First-principles data

Calculations on YH2 (111) grown on Nb4O5 (100) with r2SCAN+rVV10 yield a work per unit area to separate the interface into two free surfaces of 2.29 J/m2, a shortest nearest-neighbour distance across the interface of 1.94 Å and an interfacial contact potential of -1.34 eV. Calculations on YOF (0001) grown on Si2N2O (010) with r2SCAN+rVV10 yield a work per unit area to separate the interface into two free surfaces of 1.32 J/m2, a shortest nearest-neighbour distance across the interface of 1.66 Å and an interface dipole of -1.93 eV. With r2SCAN+rVV10, we obtain for Al (111) grown on CaMnO3 (100) (remark: this method failed a lab check: work of separation) a work per unit area to separate the interface into two free surfaces of 3.24 J/m2. Calculations on F-43m AlSb(110) on F-43m InAs(110), fit 2 with r2SCAN+rVV10 yield a reversible work per unit area to separate the interface into two free surfaces of 0.87 J/m2, a smallest atom-to-atom distance between the two slabs of 2.47 Å and an interface dipole of 0.07 eV.